First-principles data

According to HSE12s, LiBa2CuAs2 (P-6m2) has a calculated band gap of 1.04 eV.
At the DFT (r2SCAN) level, CsTi₃O(PO₄)(P₂O₇)₂ (Cm) shows a peak center of the strongest Raman line of 1044 cm^-1, an integrated intensity of the strongest Raman line as a percentage of the total of 15, an absolute Raman efficiency of the dominant peak of 130 ×10⁻⁹ per cm per sr, a Raman efficiency (total) of 870 ×10⁻⁹ per cm per sr and an average electronic contribution to the dielectric constant of 3.20.